r²SCAN predicts that La₂PdPt₃Ge₄ (P4̄m2, No. 115) has a reflectivity for light of wavelength 450 nm of 43 %, a reflectivity for light of wavelength 550 nm of 42 %, a reflectivity for light of wavelength 633 nm of 51 % and a reflectivity for light of wavelength 650 nm of 53 %.
r²SCAN predicts that CaPt₄Sn (F4̄3m, No. 216) has a reflectivity for light of wavelength 450 nm of 58 %, a reflectivity for light of wavelength 550 nm of 63 %, a reflectivity for light of wavelength 633 nm of 59 % and a reflectivity for light of wavelength 650 nm of 58 %.
r²SCAN predicts that FeCo₇ (Immm, No. 71) has a reflectivity for light of wavelength 450 nm of 54 %, a reflectivity for light of wavelength 550 nm of 48 %, a reflectivity for light of wavelength 633 nm of 45 % and a reflectivity for light of wavelength 650 nm of 47 %.
r²SCAN predicts that Pd₆B (C2/c, No. 15) has a reflectivity for light of wavelength 450 nm of 56 %, a reflectivity for light of wavelength 550 nm of 60 %, a reflectivity for light of wavelength 633 nm of 62 % and a reflectivity for light of wavelength 650 nm of 63 %.
r²SCAN predicts that TaRuPdPt (Pmmm, No. 47) has a reflectivity for light of wavelength 450 nm of 59 %, a reflectivity for light of wavelength 550 nm of 62 %, a reflectivity for light of wavelength 633 nm of 62 % and a reflectivity for light of wavelength 650 nm of 62 %.
r²SCAN predicts that TiPd6Al (P4/mmm) has a reflectivity for light of wavelength 450 nm of 62 %, a reflectivity for light of wavelength 550 nm of 69 %, a reflectivity for light of wavelength 633 nm of 64 % and a reflectivity for light of wavelength 650 nm of 63 %.
r²SCAN gives LaRhSi (P4/nmm, No. 129) a reflectivity for light of wavelength 450 nm of 46 %, a reflectivity for light of wavelength 550 nm of 44 %, a reflectivity for light of wavelength 633 nm of 46 % and a reflectivity for light of wavelength 650 nm of 47 %.
r²SCAN gives Hf₂TiAgC (P4/mmm, No. 123) a reflectivity for light of wavelength 450 nm of 49 %, a reflectivity for light of wavelength 550 nm of 46 %, a reflectivity for light of wavelength 633 nm of 46 % and a reflectivity for light of wavelength 650 nm of 46 %.
r²SCAN predicts that Hf₄NiCuP₂ (Pm, No. 6) has a reflectivity for light of wavelength 450 nm of 41 %, a reflectivity for light of wavelength 550 nm of 40 %, a reflectivity for light of wavelength 633 nm of 43 % and a reflectivity for light of wavelength 650 nm of 44 %.
r²SCAN predicts that VGe₂ (vanadium digermanide) (I4/mmm, No. 139) has a reflectivity for light of wavelength 450 nm of 53 %, a reflectivity for light of wavelength 550 nm of 56 %, a reflectivity for light of wavelength 633 nm of 51 % and a reflectivity for light of wavelength 650 nm of 50 %.
r²SCAN predicts that Zr₄AgZn₃ (P4/mmm, No. 123) has a reflectivity for light of wavelength 450 nm of 52 %, a reflectivity for light of wavelength 550 nm of 54 %, a reflectivity for light of wavelength 633 nm of 55 % and a reflectivity for light of wavelength 650 nm of 55 %.
r²SCAN predicts that La2Cu4ZnGe3 (P-4m2) has a reflectivity for light of wavelength 450 nm of 46 %, a reflectivity for light of wavelength 550 nm of 45 %, a reflectivity for light of wavelength 633 nm of 49 % and a reflectivity for light of wavelength 650 nm of 50 %.
r²SCAN predicts that YIr₆Si₄ (P6̄m2, No. 187) has a reflectivity for light of wavelength 450 nm of 44 %, a reflectivity for light of wavelength 550 nm of 48 %, a reflectivity for light of wavelength 633 nm of 50 % and a reflectivity for light of wavelength 650 nm of 50 %.
r²SCAN predicts that BaRhSn2 (Cmcm) has a reflectivity for light of wavelength 450 nm of 41 %, a reflectivity for light of wavelength 550 nm of 38 %, a reflectivity for light of wavelength 633 nm of 37 % and a reflectivity for light of wavelength 650 nm of 37 %.
r²SCAN predicts that Hg₂PaF₆ (P3̄1m, No. 162) has a reflectivity for light of wavelength 450 nm of 13 %, a reflectivity for light of wavelength 550 nm of 6 %, a reflectivity for light of wavelength 633 nm of 4 % and a reflectivity for light of wavelength 650 nm of 3 %.
r²SCAN gives PaSc₂Co₂ (Immm, No. 71) a reflectivity for light of wavelength 450 nm of 51 %, a reflectivity for light of wavelength 550 nm of 60 %, a reflectivity for light of wavelength 633 nm of 56 % and a reflectivity for light of wavelength 650 nm of 56 %.